{"compound": "Sc2CSe", "space_group": "P63/mmc", "method": "PBEsol", "conventional cell volume [Å³]": 126.9, "number of formula units Z": 2}
{"compound": "Sc3RhC4", "space_group": "C2/m", "method": "PBE", "conventional cell volume [Å³]": 373.8, "number of formula units Z": 4}